Calculated properties

According to r2SCAN+rVV10, a-Si-Y-Al-O-N (cation ratio Si:Y:Al = 81:14:5, N/(N+O) = 0.19) (remark: a learned potential made the glass) has a harmonic heat capacity (100 K) of 0.224 J/(g K), a harmonic heat capacity (150 K) of 0.359 J/(g K), a harmonic heat capacity (200 K) of 0.474 J/(g K), a harmonic heat capacity (250 K) of 0.571 J/(g K), a harmonic heat capacity (300 K) of 0.651 J/(g K) and a harmonic heat capacity (400 K) of 0.772 J/(g K).